1. NpP2 (space group P4/nmm): LDA+SOC (remark: another spin order may be lower) total magnetic moment per formula unit 1.65 μB